Computed values

Compound  Symmetry  Theory  Result
Cs2O3Pb2  I213  r2SCAN+rVV10  average Cs vibrational frequency ωav 71 cm⁻¹; average Pb vibrational frequency ωav 102 cm⁻¹; average O vibrational frequency ωav 293 cm⁻¹
O6SiSrTe  P312  r²SCAN  average Sr vibrational frequency ωav 133 cm⁻¹; average Si vibrational frequency ωav 490 cm⁻¹; average Te vibrational frequency ωav 267 cm⁻¹; average O vibrational frequency ωav 505 cm⁻¹
Al2SbO6  P42/mnm  r²SCAN  first moment of the normalized phonon density of states 424 cm⁻¹; Debye temperature from the mean phonon frequency 813 K; largest phonon band gap 36 cm⁻¹; ZPE 78.8 meV per atom; cv at 298 K 0.582 J g⁻¹ K⁻¹
CaFeLaNiO6  Pc  r2SCAN+U  first moment of the normalized phonon density of states 314 cm⁻¹; Debye temperature from the mean phonon frequency 602 K; largest phonon band gap 15 cm⁻¹; ZPE 58.4 meV per atom; cv at 298 K 0.520 J g⁻¹ K⁻¹
BaInAlTe4  P4/nbm  r2SCAN+rVV10  average Ba vibrational frequency ωav 75 cm⁻¹; average In vibrational frequency ωav 117 cm⁻¹; average Al vibrational frequency ωav 273 cm⁻¹; average Te vibrational frequency ωav 96 cm⁻¹
Ba2Nb5O9  P4/mmm  r²SCAN  first moment of the normalized phonon density of states 315 cm⁻¹; Debye temperature from the mean phonon frequency 605 K; largest phonon band gap 7 cm⁻¹; ZPE 58.6 meV per atom; cv at 298 K 0.365 J g⁻¹ K⁻¹
La2O5Zr  Pnma  r²SCAN  average La vibrational frequency ωav 131 cm⁻¹; average Zr vibrational frequency ωav 226 cm⁻¹; average O vibrational frequency ωav 370 cm⁻¹
Ba3MgO9Rh2  P63/mmc  r²SCAN  average Ba vibrational frequency ωav 96 cm⁻¹; average Mg vibrational frequency ωav 303 cm⁻¹; average Rh vibrational frequency ωav 261 cm⁻¹; average O vibrational frequency ωav 382 cm⁻¹
ordered Mg0.2Zn0.8O  P3m1  r²SCAN  average Mg vibrational frequency ωav 362 cm⁻¹; average Zn vibrational frequency ωav 185 cm⁻¹; average O vibrational frequency ωav 451 cm⁻¹
Br5Rb3Zn  Pnma  r2SCAN+rVV10  average Rb vibrational frequency ωav 67 cm⁻¹; average Zn vibrational frequency ωav 157 cm⁻¹; average Br vibrational frequency ωav 87 cm⁻¹
B6Fe3Y4  C2/m  r²SCAN  average Y vibrational frequency ωav 162 cm⁻¹; average Fe vibrational frequency ωav 194 cm⁻¹; average B vibrational frequency ωav 609 cm⁻¹
AsCrTe  Pca21  r²SCAN  average Cr vibrational frequency ωav 213 cm⁻¹; average As vibrational frequency ωav 164 cm⁻¹; average Te vibrational frequency ωav 126 cm⁻¹
BaAgCrSe3  P21/m  r²SCAN  average Ag vibrational frequency ωav 92 cm⁻¹; average Ba vibrational frequency ωav 81 cm⁻¹; average Cr vibrational frequency ωav 190 cm⁻¹; average Se vibrational frequency ωav 135 cm⁻¹
hexagonal BaBr2  P-62m  r2SCAN+rVV10  average Ba vibrational frequency ωav 80 cm⁻¹; average Br vibrational frequency ωav 92 cm⁻¹
Ba2F6OSn  Cc  r²SCAN  average Ba vibrational frequency ωav 99 cm⁻¹; average Sn vibrational frequency ωav 223 cm⁻¹; average O vibrational frequency ωav 463 cm⁻¹; average F vibrational frequency ωav 252 cm⁻¹
Ag2HgGeSeS3  Cm  r²SCAN  average Ag vibrational frequency ωav 68 cm⁻¹; average Hg vibrational frequency ωav 53 cm⁻¹; average Ge vibrational frequency ωav 198 cm⁻¹; average Se vibrational frequency ωav 145 cm⁻¹; average S vibrational frequency ωav 246 cm⁻¹
B3Nb2  Cmcm  r²SCAN  average Nb vibrational frequency ωav 225 cm⁻¹; average B vibrational frequency ωav 595 cm⁻¹
ErBi2O4Br  P4/mmm  r²SCAN  average Er vibrational frequency ωav 125 cm⁻¹; average Bi vibrational frequency ωav 116 cm⁻¹; average O vibrational frequency ωav 397 cm⁻¹; average Br vibrational frequency ωav 85 cm⁻¹
Mg3O4V  P2/c  r2SCAN+U  average Mg vibrational frequency ωav 344 cm⁻¹; average V vibrational frequency ωav 279 cm⁻¹; average O vibrational frequency ωav 446 cm⁻¹
F5TeTl  Pnma  r2SCAN+rVV10  average Tl vibrational frequency ωav 48 cm⁻¹; average Te vibrational frequency ωav 186 cm⁻¹; average F vibrational frequency ωav 270 cm⁻¹
GdKS2  R-3m  r2SCAN+rVV10  average K vibrational frequency ωav 130 cm⁻¹; average Gd vibrational frequency ωav 109 cm⁻¹; average S vibrational frequency ωav 217 cm⁻¹
B2GaNiO6  P-1  r2SCAN+U  average Ni vibrational frequency ωav 293 cm⁻¹; average Ga vibrational frequency ωav 217 cm⁻¹; average B vibrational frequency ωav 882 cm⁻¹; average O vibrational frequency ωav 543 cm⁻¹
HgY  Pm-3m  r²SCAN  average Y vibrational frequency ωav 114 cm⁻¹; average Hg vibrational frequency ωav 54 cm⁻¹
AuAsO3  C2/m  r²SCAN  average Au vibrational frequency ωav 105 cm⁻¹; average As vibrational frequency ωav 304 cm⁻¹; average O vibrational frequency ωav 505 cm⁻¹
Sr2AgSbO6  P21/c  r²SCAN  average Ag vibrational frequency ωav 202 cm⁻¹; average Sr vibrational frequency ωav 138 cm⁻¹; average Sb vibrational frequency ωav 229 cm⁻¹; average O vibrational frequency ωav 412 cm⁻¹
ordered Mg0.25Cd0.75Te  I-42m  r2SCAN+rVV10  average Mg vibrational frequency ωav 229 cm⁻¹; average Cd vibrational frequency ωav 95 cm⁻¹; average Te vibrational frequency ωav 104 cm⁻¹
NiMoO4  Cmcm  r2SCAN+U  average Ni vibrational frequency ωav 211 cm⁻¹; average Mo vibrational frequency ωav 296 cm⁻¹; average O vibrational frequency ωav 456 cm⁻¹
BCRh6Y2  Fm-3m  r²SCAN  average Y vibrational frequency ωav 154 cm⁻¹; average Rh vibrational frequency ωav 150 cm⁻¹; average B vibrational frequency ωav 532 cm⁻¹; average C vibrational frequency ωav 488 cm⁻¹
BiGaAl2S6  C2/c  r2SCAN+rVV10  average Bi vibrational frequency ωav 78 cm⁻¹; average Ga vibrational frequency ωav 178 cm⁻¹; average Al vibrational frequency ωav 315 cm⁻¹; average S vibrational frequency ωav 244 cm⁻¹
orthorhombic AgCNS  -  r²SCAN  average Ag vibrational frequency ωav 64 cm⁻¹; average C vibrational frequency ωav 735 cm⁻¹; average N vibrational frequency ωav 520 cm⁻¹; average S vibrational frequency ωav 257 cm⁻¹
KZnB3O6  P-1  r²SCAN  average K vibrational frequency ωav 130 cm⁻¹; average Zn vibrational frequency ωav 189 cm⁻¹; average B vibrational frequency ωav 898 cm⁻¹; average O vibrational frequency ωav 545 cm⁻¹
As2Cu3K3  R-3m  r²SCAN  average K vibrational frequency ωav 110 cm⁻¹; average Cu vibrational frequency ωav 120 cm⁻¹; average As vibrational frequency ωav 153 cm⁻¹